Task: estimate the r²SCAN result for the (001) surface of BaCu2GeS4 [No. 121].
Answer: surface ionization energy 5.21 eV

Q: What does r²SCAN give for the (010) surface of BiO4Sc [No. 13] (2 O termination above Sc, from the bulk band edges)?
A: The surface ionization energy is 7.57 eV.